| Compound | Symmetry | Functional | Result |
|---|---|---|---|
| LaPt3B2 | P6/mmm | r²SCAN | volume of the conventional unit cell 88.14 Å³; number of atoms in the cell 6 |
| Ni2Po2Cl | P3m1 | r²SCAN | cell volume 237.2 Å³; number of formula units Z 2; volume per atom 23.72 Å³ |
| Ba2MgGa4Sn3 | P-4m2 | r²SCAN | volume of the conventional unit cell (10 atoms) 267.9 Å³ |
| Pd4As | P-421c | GGA-PBEsol | unit cell volume (Z = 2) 150.9 Å³ |